Ga2Ge3S3Te3 in R3m, no. 160 by DFT-HSE06 (remark: doubtful: it includes the strain energy of another functional's geometry) -> formation energy -0.18 eV/atom
CdPa2PuO8 in I-4m2, no. 119 by DFT-r2SCAN -> volume 13.0 Å³/atom
LaTixY1−xO3 (x = 0.375) in Pnma, no. 62, randomly mixed alloy by DFT-HSE06 -> theoretical band gap 2.46 eV
Cs3Y2NpTe6 in C2/m by r2SCAN+rVV10 -> cohesive energy 4.17 eV/atom, density 5.51 g/cm³, formation energy with spin-orbit coupling -1.571 eV/atom
KRbSe in F-43m by BEEF-vdW -> lowest optical phonon at the zone centre (negative if imaginary) 92.59 cm⁻¹
Ca11Al14O32 in C2, no. 5 by DFT-r2SCAN -> bulk modulus 98 GPa
C8H12Cl2CuN6 in P2_1/c, no. 14 by r2SCAN+rVV10 -> field gradient Vzz (Cu) -10.9 ×10²¹ V/m², field gradient's asymmetry (Cu) 0.03, quadrupole coupling size (Cu) 57.7 MHz, highest NQR line (Cu) 28.9 MHz, field gradient Vzz (Cl) 12.3 ×10²¹ V/m², field gradient's asymmetry (Cl) 0.17
Mn2Pd9Al in P4/mmm by DFT-r2SCAN -> plasma frequency 3.66 eV, rms Fermi velocity 3.07 ×10⁵ m/s, resistivity times mean free path 13.5 ×10⁻¹⁶ Ω m², lowest plasma frequency 2.79 eV, highest plasma frequency 4.03 eV, resistivity times mean free path along best axis 11.3 ×10⁻¹⁶ Ω m²
CaCu3Ga2Ru2O12 in Pn-3, no. 201 by DFT-r2SCAN -> electron density of states mass 2.3 m_e, effective density of conduction states at 300 K 8.8e+19 per cm³, distance to the next conduction band of its spin 0.00 eV, distance to the conduction bottom of the other spin 0.65 eV, hole mass 0.86 m_e, hole density of states mass 1.4 m_e
Na3Cr3SnSe8 in R-3m, no. 166 by DFT-r2SCAN -> electron density of states mass 0.17 m_e, effective density of conduction states at 300 K 1.8e+18 per cm³, distance to the next conduction band of its spin 1.77 eV, distance to the conduction bottom of the other spin 0.90 eV, hole mass 1.4 m_e, hole density of states mass 2.5 m_e
BiGaO3 in Pmc2_1, no. 26 by DFT-r2SCAN -> hole mass (along c) 1.2 m_e, hole mass (along a) 1.4 m_e, hole mass (along b) 1.8 m_e
CdGa2GeAs4 in I-42m, no. 121 by DFT-r2SCAN -> volume 24.0 Å³/atom
V2CrFe in Fm-3m, no. 225 by DFT-PBEsol -> shear modulus 115 GPa, Young's modulus 299 GPa
Au3Ga2Bi2 in C2/m by DFT-r2SCAN -> elastic constant (C11) 65.8 GPa, elastic constant (C12) 47.8 GPa, elastic constant (C13) 49.2 GPa, elastic constant (C22) 121 GPa, elastic constant (C23) 45.0 GPa, elastic constant (C33) 89.3 GPa
Dy2OS2 in P21/c by r2SCAN shifted to the HSE06 gap -> refractive index at 589 nm (at 46° from a) 2.42, refractive index at 589 nm (at 36° from c) 2.50, refractive index at 589 nm (along b) 2.50
ZrTiNiSi3 in Amm2, no. 38 by r2SCAN-L -> formation energy -0.46 eV/atom